DFT results

| Formula | Space group | Theory | Net moment per formula unit [μB] |
|---|---|---|---|
| W2Tc2Al11 | P-1 | DFT (r2SCAN) | 0.00 |
| TlO(NO3) | Aem2 | rev-vdW-DF2 | 0.00 |